| formula | space group | case | method | remark | highest-frequency Γ mode without LO–TO splitting [cm-1] |
|---|---|---|---|---|---|
| HfSnSe2Te2 | P-3m1 | -3.6% uniaxial strain along [0001] | HSE06+D3(BJ) | without LO-TO splitting | 254 |
| SnSSe | P3̄m1 | - | r²SCAN+D3(BJ) | without LO-TO splitting | 333 |
| ScGaAlN₃ | Imm2 | +0.75% uniaxial strain along [010] | r²SCAN | without LO-TO splitting | 656 |
| CuPS3 | P42/mnm | at 6 GPa | r²SCAN+D4 | without LO-TO splitting | 596 |
| ScFeO3 | Amm2 | on the lattice of TiFeO3 | SevenNet-0 (machine-learned potential) | without LO-TO splitting | 664 |
| ordered Nb₀.₅Ta₀.₅SiC₂ | P3m1 | -2.4% uniaxial strain along [11-20] | PET-OMAD-S (machine-learned potential) | without LO-TO splitting | 731 |
| NaFeO2 | Pna21 | - | r²SCAN+U | without LO-TO splitting | 725 |
| Ca2LaAgS4 | P2/m | - | r²SCAN | has imaginary modes; without LO-TO splitting | 293 |
| Heusler ZrPd2Al | Fm-3m | - | HSE06 | without LO-TO splitting | 241 |
| Ti₃Cu₃SiGe₂ | P6̄2m | - | PET-OMat-S (machine-learned potential) | without LO-TO splitting | 363 |
| Hf₂TiO₆ | P2₁/c | - | r²SCAN0 | without LO-TO splitting | 868 |
| CaClI | C2/m | at 2 GPa | PBEsol+D3 | without LO-TO splitting | 262 |
| YSc₃O₈ | Cm | - | HSE06 | without LO-TO splitting | 1033 |
| ordered CaMg₀.₅Zn₁.₅ | R3̄m | - | PBEsol | without LO-TO splitting | 267 |
| Ti₈Mo₂CoNi | I4/mmm | - | EAM (force field) | without LO-TO splitting | 292 |
| Cu₂NiSiO₄ | P2/m | +1.6% uniaxial strain along [001], other dimensions held | r²SCAN | without LO-TO splitting | 765 |
| Sr₃Ag₂Cd₂P₄ | P3̄m1 | - | r²SCAN | without LO-TO splitting | 261 |